First-principles data

- KMnCl3 in Pnma: r²SCAN+U distance to the next valence band of its spin 0.00 eV